Calculated properties

r²SCAN+rVV10 gives HgBSe (R-3m, rhombohedral) a plasma frequency along a of 1.75 eV, a plasma frequency along b of 1.75 eV, a plasma frequency along c of 0.57 eV and a highest plasma frequency of any direction of 1.75 eV.